gallium arsenide (110) contacted by tantalum digermanide by r2SCAN meta-GGA → interfacial energy 1.10 J/m2
silicon (110) contacted by Lu3Si5 by r2SCAN meta-GGA → interfacial energy 0.787 J/m2